Calculated properties

At the r2SCAN+U+rVV10 level, monoclinic rubidium sodium manganese oxide (RbNaMn2O4) in No. 4 shows a largest atomic moment of 3.29 μB, a magnetisation of 0.00 T and a lead of parallel spins over the best other order of -41 meV per magnetic atom.